Simulation summary

cobalt platinum fluoride (CoPtF6) (space group R-3, rhombohedral)
functional: r2SCAN+rVV10
total magnetic moment per formula unit: 3.00 μB

intermetallic Nb3InBi (space group Cmce, orthorhombic)
functional: r2SCAN+rVV10
net moment per formula unit: 0.00 μB